- Fe5 Ge1 Ni6 (Immm, orthorhombic): PET-OMat-S (machine-learned potential) bulk modulus 161 GPa
- Bi2 K1 Na1 Sn2 (P4mm, tetragonal): hybrid DFT (HSE06) bulk modulus 19 GPa